DFT results

* RbPbAs (rubidium lead arsenide) (P63mc): r2SCAN+rVV10 incompressibility 26 GPa
* YMn3Au2 (P6/mmm): r²SCAN incompressibility 95 GPa
* K4Eu2UGe4O16 (P-1): r²SCAN incompressibility 66 GPa
* In5AlP4Sb2 (P3m1): PET-OMAD-S (machine-learned potential) incompressibility 56 GPa
* La2CoLiC (P4/mmm): HSE06 incompressibility 79 GPa
* intermetallic TaNb12Sn3 (Pmmm): r²SCAN incompressibility 174 GPa
* intermetallic BaSr5Mg6 (Cmmm): r²SCAN incompressibility 20 GPa
* intermetallic MoFe14Co (Cmmm): r²SCAN incompressibility 169 GPa